Calculated properties

crystal; symmetry; functional; remark; result
Se1 Te3 V1 W1; P3m1, #156; rev-vdW-DF2; another spin order may be lower; magnetic moment 0.86 μB/formula unit
GaZrO4; C2/m; r2SCAN; -; magnetic moment 0.00 μB per formula unit
Ruddlesden-Popper Ca4Mn3O10; -; r²SCAN+U; -; total spin moment 0.00 μB/formula unit
MAX-phase Zr2InN; -; r2SCAN; -; total magnetic moment 0.00 μB/formula unit
Ge2 O1 S1 Sr6; P2_1/c, #14; HSEsol; -; magnetic moment 0.00 μB per formula unit
RuSb; Pnma; r2SCAN; -; magnetic moment per formula unit 0.00 μB
Rh3Co; Pm-3m; OFR2; -; magnetic moment per formula unit 3.02 μB
Co3 Fe4 Ni1; Pmmm, #47; SCAN+rVV10; another spin order may be lower; magnetic moment 18.17 μB per formula unit
1T-IrTe2; -; optB88-vdW; -; magnetic moment per formula unit 0.00 μB
CoNiZnSi; F-43m; PBEsol; doubtful; net moment per formula unit 0.29 μB
ZrTe; P-6m2; PBE; -; magnetic moment per formula unit 0.00 μB
Al8 Ni7 Sc6 Zn8; Fm-3m, #225; PBE; -; total spin moment per formula unit 0.00 μB